formula  space group  theory  result
Cu5Ni6Si  Cmmm  r²SCAN  imaginary part of the dielectric constant due to interband transitions at 3 eV 9.5; imaginary part of the dielectric constant due to interband transitions at 5 eV 5.8
AuAg3La  P2_1/m  r²SCAN  imaginary part of the dielectric constant due to interband transitions at 0.5 eV 74; imaginary part of the dielectric constant due to interband transitions at 0.75 eV 52; imaginary part of the dielectric constant due to interband transitions at 1 eV 36; imaginary part of the dielectric constant due to interband transitions at 1.25 eV 27; imaginary part of the dielectric constant due to interband transitions at 1.5 eV 21; imaginary part of the dielectric constant due to interband transitions at 2 eV 13
Be3Os2Fe  P6_3/mmc  r²SCAN  imaginary part of the dielectric constant due to interband transitions at 0.5 eV 132; imaginary part of the dielectric constant due to interband transitions at 0.75 eV 94; imaginary part of the dielectric constant due to interband transitions at 1 eV 61; imaginary part of the dielectric constant due to interband transitions at 1.25 eV 49; imaginary part of the dielectric constant due to interband transitions at 1.5 eV 37; imaginary part of the dielectric constant due to interband transitions at 2 eV 24
TaVMo2  P4/mmm  r²SCAN  imaginary part of the dielectric constant due to interband transitions at 3 eV 22; imaginary part of the dielectric constant due to interband transitions at 5 eV 17
BiP5  P2_1/m  r²SCAN  imaginary part of the dielectric constant due to interband transitions at 3 eV 20; imaginary part of the dielectric constant due to interband transitions at 5 eV 11
Sr2Zn6Ge3  P-62m  r²SCAN  imaginary part of the dielectric constant due to interband transitions at 0.5 eV 9.3; imaginary part of the dielectric constant due to interband transitions at 0.75 eV 10; imaginary part of the dielectric constant due to interband transitions at 1 eV 19; imaginary part of the dielectric constant due to interband transitions at 1.25 eV 19; imaginary part of the dielectric constant due to interband transitions at 1.5 eV 15; imaginary part of the dielectric constant due to interband transitions at 2 eV 19
ZnPdTi  P6_3/mmc  r²SCAN  imaginary part of the dielectric constant due to interband transitions at 0.5 eV 32; imaginary part of the dielectric constant due to interband transitions at 0.75 eV 44; imaginary part of the dielectric constant due to interband transitions at 1 eV 42; imaginary part of the dielectric constant due to interband transitions at 1.25 eV 47; imaginary part of the dielectric constant due to interband transitions at 1.5 eV 38; imaginary part of the dielectric constant due to interband transitions at 2 eV 28
Sr2Sc2Si2O  I4/mmm  r²SCAN  imaginary part of the dielectric constant due to interband transitions at 3 eV 9.4; imaginary part of the dielectric constant due to interband transitions at 5 eV 4.9
InPdMg2  P4/mmm  r²SCAN  imaginary part of the dielectric constant due to interband transitions at 0.5 eV 68; imaginary part of the dielectric constant due to interband transitions at 0.75 eV 46; imaginary part of the dielectric constant due to interband transitions at 1 eV 41; imaginary part of the dielectric constant due to interband transitions at 1.25 eV 45; imaginary part of the dielectric constant due to interband transitions at 1.5 eV 38; imaginary part of the dielectric constant due to interband transitions at 2 eV 13
Rh4Ni4Co  I4/mmm  r²SCAN  imaginary part of the dielectric constant due to interband transitions at 3 eV 14; imaginary part of the dielectric constant due to interband transitions at 5 eV 4.9
Zn2NiTi  I4/mmm  r²SCAN  imaginary part of the dielectric constant due to interband transitions at 0.5 eV 68; imaginary part of the dielectric constant due to interband transitions at 0.75 eV 33; imaginary part of the dielectric constant due to interband transitions at 1 eV 31; imaginary part of the dielectric constant due to interband transitions at 1.25 eV 29; imaginary part of the dielectric constant due to interband transitions at 1.5 eV 24; imaginary part of the dielectric constant due to interband transitions at 2 eV 19
PtPd6Ba2Sb  C2/m  r²SCAN  imaginary part of the dielectric constant due to interband transitions at 3 eV 11; imaginary part of the dielectric constant due to interband transitions at 5 eV 4.1